CrNi3As4 [P2/m]; r²SCAN; cell volume: 117.7 Å³; number of formula units Z: 1
MoTaN [P4/nmm]; DFT-LDA; conventional cell volume (6 atoms): 71.21 Å³
InCu2TlS4 [I-4]; r²SCAN; conventional cell volume: 347.8 Å³; number of formula units Z: 2
PbSi3C2Ge2 [Cm]; GGA-PBE; unit cell volume (Z = 2): 302.9 Å³
Pd2Te [Cmc21]; r²SCAN; unit cell volume: 445.9 Å³; number of atoms in the cell: 24
SrNpTaO6 [P-31c]; r²SCAN; unit cell volume: 278.1 Å³; number of atoms in the cell: 18
GeBiSbSe4 [I-4m2]; GGA-PBEsol; cell volume V: 363.5 Å³; number of atoms in the cell: 14
Mn6Pt9Ga4 [C2/m]; r²SCAN; unit cell volume: 578.4 Å³; number of atoms in the cell: 38